First-principles data

Within MEAM (force field), D022 VNi3 (I4/mmm, no. 139) is found to have a unit cell volume of 95.99 Å³ and a number of formula units Z of 2.
Hf3SnO8 (P-4m2, no. 115) was studied in PET-OMat-S (machine-learned potential), where its cell volume equals 137.5 Å³ and its number of formula units Z equals 1.
L10 PdZn (P4/mmm, no. 123) was studied in MACE-MPA-0 (machine-learned potential), where its unit cell volume equals 28.93 Å³ and its number of formula units Z equals 1.
NbSb (P213) was studied in r²SCAN, where its volume of the conventional unit cell (8 atoms) equals 160.5 Å³ and its volume per atom equals 20.07 Å³.
Within WC, ZrMoC2 (P4/mmm, no. 123) is found to have a unit cell volume of 45.22 Å³ and a number of atoms in the cell of 4.
InGaO3 (R32, no. 155) was studied in GGA-PBEsol, where its unit cell volume (hexagonal axes) equals 342.7 Å³ and its number of formula units Z equals 6.
Ta3InB (Pm-3m, no. 221) was studied in DFT-LDA, where its unit cell volume (5 atoms) equals 81.27 Å³.
rock-salt ScN was studied in GGA-PBEsol, where its unit cell volume (Z = 4) equals 89.03 Å³.
NbNiGe (P63mc, no. 186) was studied in GGA-PBEsol, where its unit cell volume (Z = 2) equals 84.86 Å³ and its volume per atom equals 14.14 Å³.
MgZrPd2 (Fm-3m) was studied in GGA-PBEsol, where its cell volume V equals 271.5 Å³ and its number of formula units Z equals 4.
CsRbH2Se2 (P1) was studied in AM05, where its unit cell volume equals 195.6 Å³ and its number of formula units Z equals 1.
Within r²SCAN, CaZnAl3 (I4mm) is found to have a cell volume of 197.1 Å³ and a number of atoms in the cell of 10.
Within PBEsol+D3(BJ), Zn3PCl2I (Pm, no. 6) is found to have a unit-cell volume (Z = 1) of 170.9 Å³ and a volume per atom of 24.42 Å³.
Within HSEsol, Hf2InC (R3m, no. 160) is found to have a unit cell volume (hexagonal axes, Z = 3) of 207.0 Å³ and a volume per atom of 17.25 Å³.
Within PET-OMAD-S (machine-learned potential), ZrSi3CGe3 (Amm2, no. 38) is found to have a unit-cell volume (16 atoms) of 258.6 Å³ and a volume per atom of 16.16 Å³.
Al2Te2S (P1, no. 1) was studied in r²SCAN, where its unit cell volume equals 285.5 Å³ and its number of atoms in the cell equals 10.